rhombohedral La2Ni17 (space group R-3m, no. 166), double counting: fixed, bands: r2scan, kelvin: 600 by r2SCAN+DMFT at 600 K with a fixed double counting -> magnetic ions' share of the states at the poorer edge of the gap by DMFT, taken as 0 if there is no gap or a wide band sets it 0.00 %